First-principles data

With DFT (r2SCAN), we obtain for AgFe2Sc8 [Imm2] an occupation n_3d per Sc atom of 1.9, an occupied Sc 3d band centre relative to E_F of -1.08 eV, an occupation n_3d per Fe atom of 6.8, an occupied Fe 3d band centre relative to E_F of -2.11 eV, an occupation n_4d per Ag atom of 9.7 and an occupied Ag 4d band centre relative to E_F of -5.37 eV.
With DFT (r2SCAN), we obtain for SrCuSn [P-6m2] a magnitude of the Cu quadrupole coupling constant of 38.9 MHz, a highest-frequency Cu NQR line of 19.5 MHz, a principal EFG component V_zz at the Sn site of 13.9 ×10²¹ V/m² and a η of the EFG at Sn of 0.00.
With r2SCAN+rVV10, we obtain for NaCl(110) covered by TaTe4(100) a shortest distance across the interface of 3.14 Å and an interface dipole Δ of 0.260 eV.
Calculations on a Ni-on-Ge substitution (Ni_Ge) in chalcopyrite CdGeAs2 [I-42d] (at the allowed chemical potentials that minimize its formation energy) with r2SCAN+rVV10 with HSE06 band edges yield a formation energy ΔE_f with the Fermi level at the center of the bandgap of 1.62 eV.
With r2SCAN with HSE06 band edges, we obtain for a Li-on-Mg substitution (Li_Mg) in enstatite (MgSiO3) (direct coordinates 0.14 0.12 0.51, Wyckoff symbol 8c) (remark: further charges may be stable) a zero-phonon line (ZPL) for electron capture at q = 0 of 4.71 eV, a relaxation energy E_rel (electron capture, initial charge 0) of 1.50 eV, a mean phonon energy ħω for electron capture at q = 0 of 86 meV, a lower bound on the Huang–Rhys factor S for electron capture in charge state 0 of 17.4, a configuration-coordinate crossing-point barrier for electron capture by the 0 charge state of 1.73 eV and a peak photon energy emitted if electron capture by the 0 charge state is radiative of 3.21 eV.
With DFT (r2SCAN), we obtain for Fe3Zr2Sc [P4/mmm] a logarithmic volume derivative of the magnetic moment of 2.10 and a bulk modulus B of 101 GPa.
Calculations on CrZnBiO5 [P21/c] with r2SCAN+U yield a magnitude of m_s(Cr) with SOC of 0.79 μ_B and a net spin moment μ_S from a spin-orbit calculation of 0.99 μB per formula unit.
With DFT (r2SCAN), we obtain for chalcopyrite SnMgP2 (temperature: 300 K) a lattice thermal conductivity along the a axis within a single 100 nm grain of 6.5 W m⁻¹ K⁻¹, a grain-interior phonon thermal conductivity parallel to b at 100 nm grain size of 6.5 W m⁻¹ K⁻¹ and a lattice thermal conductivity along the c axis within a single 100 nm grain of 7.2 W m⁻¹ K⁻¹.
With DFT (r2SCAN), we obtain for Rh3AuZn4 [Pmmm] an interband part of Im ε(ω) at a photon energy of 0.5 eV of 48, an interband part of Im ε(ω) at a photon energy of 0.75 eV of 29, an interband part of Im ε(ω) at a photon energy of 1 eV of 22, an interband part of Im ε(ω) at a photon energy of 1.25 eV of 22, an interband part of Im ε(ω) at a photon energy of 1.5 eV of 22 and an interband part of Im ε(ω) at a photon energy of 2 eV of 20.
Calculations on a La-on-Ca substitution (La_Ca) in Lu2CaO4 [Pnma] with r2SCAN with HSE06 band edges (remark: further charges may be stable) yield an unpaired electron count at charge +1 of 0.00 and an unpaired electron count at charge 0 of 1.
Calculations on Ga3InSb4 [P-43m] with hybrid DFT (HSE06) yield a computed band-gap energy of 0.5 eV. Experiment gives Ga0.75In0.25Sb (alloy, F-43m) a band gap of 0.5 eV (polycrystal, 300 K, electrical and optical).
Calculations on Mg3PI3 [Pm] with vdW-DF2 yield a lowest optical-branch frequency at the BZ center (negative for an imaginary mode) of 34.38 cm-1.
With SOGGA, we obtain for CdSiN2 [I-42d] a lowest optical-branch frequency at the BZ center (negative for an imaginary mode) of 124.6 cm-1, a ⟨ε_∞⟩ of 5.846, a directionally averaged long-wavelength refractive index of 2.418 and an optical anisotropy Δn (n_e − n_o) of -0.067.
Calculations on Ni3FeP4O16 [Pm] with r2SCAN+U yield a mean Bader effective charge Q_B of Ni of 1.55 e, a mean Bader effective charge Q_B of Fe of 2.04 e, a mean Bader effective charge Q_B of P of 3.86 e and a mean Bader effective charge Q_B of O of -1.38 e.
With DFT-PBEsol, we obtain for a neutral C vacancy (V_C) (next to 3 Si) in Sn2Si4C3Ge3 [P1] (calculated in a cell of 24 atoms) a density of states within about 0.4 eV of the Fermi energy of 0.221 states/eV per atom.
With DFT (r2SCAN), we obtain for Dy3S2Cl5 [Pnma] (remark: 4f levels left out) a formation energy relative to the convex hull of 6 meV per atom and a mass per unit volume of 5.19 g/cm³.
Calculations on LaKP2S6 [P21/c] with DFT (r2SCAN) yield a F_vib including zero-point energy at 50 K of 45 meV per atom, a F_vib including zero-point energy at 100 K of 42 meV per atom, a F_vib including zero-point energy at 200 K of 25 meV per atom, a F_vib including zero-point energy at 298 K of -1 meV per atom, a F_vib including zero-point energy at 600 K of -120 meV per atom and a F_vib including zero-point energy at 1000 K of -336 meV per atom.
Calculations on Co3Ga [Fm-3m] with DFT (r2SCAN) yield a frequency of the strongest Raman-active phonon of 225 cm-1.
Calculations on AlNiCo2 [Fm-3m] with vdW-DF-C09 yield a magnetic moment per atom of 0.6 μB/atom.
Calculations on C27H34N6RuSi3 [R3] with r2SCAN+rVV10 yield a formation energy relative to the convex hull of 205 meV per atom, a cohesive energy (E_coh) of 4.85 eV per atom and a mass per unit volume of 1.45 g/cm³.
With DFT (r2SCAN), we obtain for CrB-type AlZr [Cmcm] a density of states at the Fermi level of 0.58 per eV per atom.
With DFT (r2SCAN), we obtain for Al2ZnCa2 [C2/m] a bulk modulus B of 46 GPa.
With r2SCAN+U+rVV10, we obtain for Rb2Mo2O5(C2O4)2·2H2O [P21/c] a magnitude of the Mo quadrupole coupling constant of 5.41 MHz and a highest-frequency Mo NQR line of 1.50 MHz.
Calculations on NiNd2O4 [Cmce] with r2SCAN+U shifted to the HSE06 gap yield a long-wavelength refractive index of 2.11, a high-frequency dielectric constant ε_∞ of 4.47, a n(589 nm) of 2.16, a long-wavelength refractive-index anisotropy of 0.100, a birefringence at a wavelength of 589 nm of 0.105 and an Abbe's number of 33.
With hybrid DFT (HSE06), we obtain for the complex formed by a Se-on-S substitution and a S vacancy (Se_S–V_S) in 2H-MoS2 [P63/mmc] (remark: Se_S–v_S(-1) has its parts in two layers) a (0/1-) acceptor level above the valence band of 0.78 eV and a (0/1-) acceptor level below the conduction band of 0.66 eV.
With DFT (r2SCAN), we obtain for Co3PdPt4 [Cmmm] a plasma energy of 5.47 eV, a v_F,rms of 5.04 ×10⁵ m/s, a ρλ of 10.2 ×10⁻¹⁶ Ω m², an ω_p,min of 4.92 eV, a ħω_p (max) of 5.84 eV and a ρ_0λ along the best axis of 9.25 ×10⁻¹⁶ Ω m².
With DFT (r2SCAN), we obtain for InScNa2O4 [P2/m] a first-neighbor distance r(Sc–O) of 2.14 Å, a first-neighbor distance r(In–O) of 2.19 Å and a first-neighbor distance r(Na–O) of 2.40 Å.
With r2SCAN+rVV10, we obtain for CeK3P2 [Ibam] a magnetic moment per atom of 0.0 μB/atom.
Calculations on Al2RhBa [Cmcm] with DFT (r2SCAN) yield a principal EFG component V_zz at the Al site of 3.61 ×10²¹ V/m², a η of the EFG at Al of 0.07, a magnitude of the Al quadrupole coupling constant of 12.8 MHz and a highest-frequency Al NQR line of 3.83 MHz.
Calculations on the (233) surface of GeSi3O8 [Immm] with DFT (r2SCAN) yield a surface energy σ of 1.5 J m-2.
Calculations on Y4Ba4Sb3As [Amm2] with DFT (r2SCAN) yield an average distance between Sb and its 4 nearest neighbours of 3.249 Å.
Calculations on ScGdSb [P4/nmm] with r2SCAN+rVV10 yield a principal EFG component V_zz at the Gd site of -8.88 ×10²¹ V/m², a η of the EFG at Gd of 0.00, a magnitude of the Gd quadrupole coupling constant of 273 MHz, a highest-frequency Gd NQR line of 136 MHz, a principal EFG component V_zz at the Sc site of 0.09 ×10²¹ V/m² and a η of the EFG at Sc of 0.43.